Computed values

Task: estimate the r²SCAN+rVV10 result for the (1 1 0) facet of PbSn3Te4 in Cmmm, no. 65 (half a layer of PbSn termination above 2 Te).
Answer: tensile surface stress τ averaged over in-plane directions 0.1 N/m

Task: estimate the r2SCAN meta-GGA result for the (10-11) surface of AgMo6S8 in R-3 (ending in half a plane of Ag over S).
Answer: tensile surface stress τ averaged over in-plane directions -0.8 N/m

Task: estimate the r2SCAN meta-GGA result for the (1 0 0) facet of Ni3Ge2 in Pmma, no. 51 (half a layer of NiGe2 termination above 2 Ni).
Answer: tensile surface stress τ averaged over in-plane directions 1.4 N/m

Q: What does r²SCAN+rVV10 give for the (1 0 1) facet of AgZn2AlTe4 in I-42m, no. 121 (half a layer of Ag termination above Te)?
A: The tensile surface stress τ averaged over in-plane directions is 0.0 N/m.

Task: estimate the r²SCAN+rVV10 result for the (1 0 0) facet of ThSe2 (thorium(IV) selenide) in Pnma, no. 62 (Se termination above Se).
Answer: tensile surface stress τ averaged over in-plane directions 1.5 N/m

Task: estimate the r2SCAN meta-GGA result for the (101) surface of NdFe2Si2 in I4/mmm (ending in half a plane of Nd over Fe).
Answer: tensile surface stress τ averaged over in-plane directions 0.2 N/m

Task: estimate the r2SCAN meta-GGA result for the (10-10) facet of Ti3Fe2Ga3 in P-62m, no. 189 (half a layer of TiGa termination above Ga).
Answer: tensile surface stress τ averaged over in-plane directions 1.4 N/m

Q: What does r2SCAN meta-GGA give for the (001) surface of Mo5B2P in I4/mcm (ending in half a plane of P over 2 Mo)?
A: The tensile surface stress τ averaged over in-plane directions is 1.0 N/m.

Task: estimate the r²SCAN+rVV10 result for the (10-14) surface of TlDyTe2 in R-3m (ending in Te over TlDy) (remark: 4f levels left out).
Answer: tensile surface stress τ averaged over in-plane directions 0.3 N/m

Q: What does r2SCAN meta-GGA give for the (0 0 1) facet of La5Rh2 in C2/c, no. 15 (LaRh termination above La)?
A: The tensile surface stress τ averaged over in-plane directions is 0.7 N/m.

Q: What does r2SCAN meta-GGA give for the (10-12) surface of CaMg5As4 in P-3m1 (ending in Mg over Mg and As)?
A: The tensile surface stress τ averaged over in-plane directions is 0.8 N/m.

Task: estimate the r2SCAN meta-GGA result for the (100) surface of half-Heusler YPdBi in F-43m (ending in half a plane of Pd over YBi).
Answer: tensile surface stress τ averaged over in-plane directions 0.7 N/m

Task: estimate the r2SCAN meta-GGA result for the (101) surface of YIr2Si2 in P4/nmm (ending in half a plane of Y over IrSi).
Answer: tensile surface stress τ averaged over in-plane directions 2.4 N/m

Task: estimate the r2SCAN meta-GGA result for the (1 1 0) facet of NiGaGe in F-43m, no. 216 (half a layer of NiGaGe termination above NiGaGe).
Answer: tensile surface stress τ averaged over in-plane directions 1.2 N/m

Q: What does r2SCAN meta-GGA give for the (1 0 1) facet of SrCdGe in Pnma, no. 62 (SrGe termination above Sr)?
A: The tensile surface stress τ averaged over in-plane directions is 0.8 N/m.

Task: estimate the r2SCAN meta-GGA result for the (001) surface of ScRhSi2 in Pnma (ending in Sc over Si).
Answer: tensile surface stress τ averaged over in-plane directions 2.0 N/m